First-principles data

PbTiO3 in P2_1/m (at a temperature of 300 K) was studied in r2SCAN meta-GGA, where its frequency at 50% cumulative lattice thermal conductivity for 100 nm grains equals 74 cm⁻¹ and its frequency at 90% cumulative lattice thermal conductivity for 100 nm grains equals 490 cm⁻¹.
Within r2SCAN meta-GGA, HfTi2AlN in P4/mmm is found to have a magnitude of m_s(Ti) with SOC of 0.22 μB.